{"compound": "W₃N₅", "space_group": "Cmcm, No. 63", "method": "r2SCAN", "cell volume [Å³]": 296.6, "number of formula units Z": 4, "volume per atom [Å³]": 9.270}
{"compound": "Ca2MgIr3", "space_group": "P63/mmc", "method": "r2SCAN", "cell volume [Å³]": 221.9, "number of formula units Z": 2}
{"compound": "MgCr₂Sb₂(PO₄)₄", "space_group": "P1̄, No. 2", "method": "r2SCAN+U", "cell volume (Z = 1) [Å³]": 341.5}
{"compound": "AgInBi₂", "space_group": "P6̄m2, No. 187", "method": "LDA", "cell volume [Å³]": 217.8, "number of formula units Z": 2}
{"compound": "Na₃Ti₂VSe₆", "space_group": "C2/m, No. 12", "method": "r2SCAN", "cell volume (Z = 2) [Å³]": 508.1}
{"compound": "Th₆MnHg₂", "space_group": "P6̄2m, No. 189", "method": "r2SCAN", "cell volume [Å³]": 253.0, "number of formula units Z": 1}
{"compound": "RuPdGeSi", "space_group": "P2₁, No. 4", "method": "r2SCAN", "cell volume (Z = 2) [Å³]": 111.8}
{"compound": "NbZrN₂", "space_group": "P6̄m2, No. 187", "method": "PBEsol", "cell volume [Å³]": 43.94, "number of atoms in the cell": 4, "volume per atom [Å³]": 10.98}
{"compound": "SrScAgSe₃", "space_group": "Cmcm, No. 63", "method": "r2SCAN", "cell volume [Å³]": 580.6, "number of formula units Z": 4, "volume per atom [Å³]": 24.19}
{"compound": "CoPdGe₂", "space_group": "P2₁, No. 4", "method": "PET-OMat-S (machine-learned potential)", "cell volume (Z = 2) [Å³]": 114.6, "volume per atom [Å³]": 14.33}
{"compound": "Y2CF2", "space_group": "P-3m1", "method": "r2SCAN", "cell volume (5 atoms) [Å³]": 73.50}
{"compound": "silver bismuthate", "space_group": "C2/m, No. 12", "method": "PET-OMAD-S (machine-learned potential)", "cell volume (20 atoms) [Å³]": 302.1}
{"compound": "GeSi2", "space_group": "P-3m1", "method": "r2SCAN", "cell volume (6 atoms) [Å³]": 125.6, "volume per atom [Å³]": 20.94}
{"compound": "Hf2MoPb", "space_group": "P4/mmm", "method": "PBEsol", "cell volume (4 atoms) [Å³]": 79.81, "volume per atom [Å³]": 19.95}
{"compound": "MgAl₃B₈", "space_group": "Fmmm, No. 69", "method": "r2SCAN", "cell volume [Å³]": 824.7, "number of formula units Z": 8}
{"compound": "Ga₃AlN₂AsP", "space_group": "Cm, No. 8", "method": "LDA", "cell volume (Z = 2) [Å³]": 245.4}
{"compound": "CuSe₃Br", "space_group": "Pmna, No. 53", "method": "optB86b-vdW", "cell volume [Å³]": 497.0, "number of atoms in the cell": 20}
{"compound": "ScIrRh₆", "space_group": "Fm3̄m, No. 225", "method": "PET-MAD-S 1.6 (machine-learned potential)", "cell volume [Å³]": 452.9, "number of atoms in the cell": 32, "volume per atom [Å³]": 14.15}
{"compound": "molybdenum", "method": "PBE", "cell volume (2 atoms) [Å³]": 31.55}
{"compound": "Nb₄NiInC₂", "space_group": "P6̄m2, No. 187", "method": "r2SCAN+rVV10", "cell volume (8 atoms) [Å³]": 115.6, "volume per atom [Å³]": 14.45}
{"compound": "iridium", "method": "OFR2", "cell volume [Å³]": 56.36, "number of atoms in the cell": 4}
{"compound": "SnSb₂Se₂Te₂", "space_group": "R3m, No. 160", "method": "r2SCAN+rVV10", "cell volume (hexagonal axes) [Å³]": 627.3, "number of atoms in the cell": 21}
{"compound": "MnLi₄Au", "space_group": "Cmmm, No. 65", "method": "SevenNet-l3i5 (machine-learned potential)", "remark": "not the ground state", "cell volume [Å³]": 184.4, "number of formula units Z": 2}
{"compound": "zirconium mononitride", "space_group": "P6₃/mmc, No. 194", "method": "MS2", "cell volume (4 atoms) [Å³]": 47.90}
{"compound": "HgAl2S4", "space_group": "I-4", "method": "r2SCAN+rVV10", "cell volume (14 atoms) [Å³]": 312.3}
{"compound": "RbVBr₃", "space_group": "P6₃/mmc, No. 194", "method": "PBEsol", "remark": "not the ground state", "cell volume (10 atoms) [Å³]": 294.3, "volume per atom [Å³]": 29.43}
{"compound": "SnBrF₃", "space_group": "Cmc2₁, No. 36", "method": "rev-vdW-DF2", "cell volume (20 atoms) [Å³]": 413.4}
{"compound": "Cd₈SeS₃Te₄", "space_group": "P3m1, No. 156", "method": "PBEsol", "cell volume [Å³]": 477.4, "number of formula units Z": 1}
{"compound": "Cd₃Sn₃S₂Se₄", "space_group": "P3̄m1, No. 164", "method": "PBEsol", "cell volume [Å³]": 279.6, "number of formula units Z": 1}
{"compound": "HfNi₃P₂", "space_group": "C2/m, No. 12", "method": "r2SCAN", "cell volume [Å³]": 445.7, "number of atoms in the cell": 36}
{"compound": "Cd3Nd", "space_group": "Fm-3m", "method": "PBEsol", "remark": "not the ground state", "cell volume (Z = 4) [Å³]": 369.8}
{"compound": "CrTiF₈", "space_group": "I4₁/a, No. 88", "method": "r2SCAN+U+rVV10", "cell volume [Å³]": 1954, "number of formula units Z": 16, "volume per atom [Å³]": 12.21}